At the HSE06 + spin-orbit coupling level, positive charge carriers (holes) in SrMgSi (strontium magnesium silicide) (Pnma) shows a maximum power factor divided by relaxation time at 300 K of 7.7 ×10¹⁰ W/(m K² s), a maximum power factor divided by relaxation time at 600 K of 23 ×10¹⁰ W/(m K² s) and a maximum power factor divided by relaxation time at 900 K of 38 ×10¹⁰ W/(m K² s).

According to r²SCAN + spin-orbit coupling, electrons in the conduction band of Au2AsP2 (C2/m) (remark: The undoped crystal's own electrons and holes change the coefficient by 10 μV/K or more up to 10¹⁹ per cm³ at 300 K, up to 10²⁰ at 600 K and up to 10²⁰ at 900 K, and the second set's often at heavier doping and lower temperature too. Those values hang on the overlap, and on giving electrons and holes the same relaxation time. r2SCAN can close a real gap. HSE06 gives these bands no gap) has a maximum power factor divided by relaxation time at 300 K of 7.3 ×10¹⁰ W/(m K² s), a maximum power factor divided by relaxation time at 600 K of 24 ×10¹⁰ W/(m K² s) and a maximum power factor divided by relaxation time at 900 K of 42 ×10¹⁰ W/(m K² s).